Simulation summary

r2SCAN+rVV10 with HSE06 band edges run on YF₃ (010)/LiBr (110) junction finished: valence band step from LiBr to YF₃ = -3.48 eV, conduction band step from LiBr to YF₃ = 0.698 eV
r2SCAN+rVV10 with HSE06 band edges run on hexagonal MoS₂ (0001)/K₂SO₄ (100) junction finished: valence band step from K₂SO₄ to MoS₂ = 0.534 eV, conduction band step from K₂SO₄ to MoS₂ = -5.60 eV
hybrid DFT (HSE06) run on I-42d CdSnAs2(100) on F-43m CdS(100), fit 2 (remark: not checked against measurements) finished: valence band step from CdS to CdSnAs₂ = 1.13 eV, conduction band step from CdS to CdSnAs₂ = -0.79 eV
r2SCAN+rVV10 with HSE06 band edges run on F-43m CdS(110) on Fm-3m PbS(110), fit 2 finished: valence band step from PbS to CdS = -1.39 eV, conduction band step from PbS to CdS = 0.281 eV